Simulation summary

## ScInAl₂O₆ (#8)
MACE-MPA-0+D3(BJ) (machine-learned potential) results
unit cell volume: 232.9 Å³
number of formula units Z: 2

## NiCu₉ (#8)
DFT (r2SCAN) results
unit cell volume: 227.3 Å³
number of atoms in the cell: 20
volume per atom: 11.37 Å³

## Co3Sn3As4 (C2)
r2SCAN+rVV10 results
unit cell volume: 1416 Å³
number of formula units Z: 8

## CuRuO₄ (#14)
r2SCAN+U results
unit cell volume: 124.8 Å³
number of formula units Z: 2

## Fe6Ga2GeAsTe6 (P3m1)
DFT (r2SCAN) results
unit cell volume: 369.9 Å³
number of atoms in the cell: 16

## TlPb2TaO6 (C2/m)
hybrid DFT (HSE06) results
unit cell volume: 284.0 Å³
number of formula units Z: 2

## Co₂HfSi₂ (#139)
PET-OMAD-S (machine-learned potential) results
unit cell volume: 129.8 Å³
number of formula units Z: 2

## GePSeS₂ (#14)
r2SCAN+D4 results
unit cell volume: 470.8 Å³
number of formula units Z: 4
volume per atom: 23.54 Å³

## B20 NiSi
DFT-PBE results
unit cell volume (8 atoms): 92.70 Å³

## Cu2GaAlSe4 (I-4)
DFT (r2SCAN) results
unit cell volume (16 atoms): 346.9 Å³
volume per atom: 21.68 Å³

## IrSbTe (#198)
PET-MAD-S 1.6 (machine-learned potential) results
unit cell volume: 270.2 Å³
number of formula units Z: 4

## CuInO₂ (#122)
AM05 results
unit cell volume (Z = 4): 223.3 Å³

## ZrNbSi (P-62m)
hybrid DFT (HSE06) results
unit cell volume: 161.1 Å³
number of atoms in the cell: 9
volume per atom: 17.90 Å³

## PmUSn₃ (#59)
DFT (r2SCAN) results
unit cell volume (10 atoms): 278.5 Å³

## hexagonal La₂O₂S (#164)
DFT (r2SCAN) results
unit cell volume: 99.25 Å³
number of atoms in the cell: 5

## ZnP₂ (#33)
HSEsol results
unit cell volume (12 atoms): 232.9 Å³
volume per atom: 19.41 Å³

## TiNbI₆ (#12)
r2SCAN+U+rVV10 results
unit cell volume: 1182 Å³
number of atoms in the cell: 32

## FeNiF₄ (#65)
DFT-PBE results
unit cell volume: 144.5 Å³
number of atoms in the cell: 12
volume per atom: 12.04 Å³

## HfGe₂O₆ (#15)
DFT (r2SCAN) results
unit cell volume: 505.4 Å³
number of formula units Z: 4

## Si₅Ge₇ (#8)
MACE-MPA-0 (machine-learned potential) results
unit cell volume (Z = 2): 531.2 Å³

## Zn2GaAsTe2 (Imm2)
r2SCAN+rVV10 results
unit cell volume (Z = 2): 314.5 Å³

## BaSrCa₂N₈ (#3)
hybrid DFT (HSE06) results
unit cell volume: 179.5 Å³
number of formula units Z: 1

## HfVN₂ (#123)
DFT-PBE results
unit cell volume: 42.29 Å³
number of atoms in the cell: 4
volume per atom: 10.57 Å³

## 2H-AuAlO₂ (#194)
DFT-PBEsol results
unit cell volume (8 atoms): 89.80 Å³

## fcc Ba
rev-vdW-DF2 results
unit cell volume: 238.2 Å³
number of atoms in the cell: 4

## SrCa₃SiGeO₈ (#5)
hybrid DFT (HSE06) results
unit cell volume: 394.0 Å³
number of formula units Z: 2
volume per atom: 14.07 Å³

## AlSiCN (#156)
MACE-MPA-0+D3(BJ) (machine-learned potential) results
unit cell volume (Z = 1): 41.43 Å³
volume per atom: 10.36 Å³

## NbS₂ (#164)
PBE+D3(BJ) results
unit cell volume: 54.63 Å³
number of formula units Z: 1

## rock-salt NaBr (#225)
MACE-MPA-0 (machine-learned potential) results
unit cell volume: 220.7 Å³
number of atoms in the cell: 8

## rock-salt YSe (#225)
DFT (r2SCAN) results
unit cell volume (Z = 4): 191.1 Å³

## LaScBi₂O₆ (#146)
SevenNet-0+D3(BJ) (machine-learned potential) results
unit cell volume (hexagonal axes, Z = 3): 462.1 Å³
volume per atom: 15.40 Å³

## ThCo2P2 (P4/nmm)
PET-OMat-S (machine-learned potential) results
unit cell volume: 147.7 Å³
number of formula units Z: 2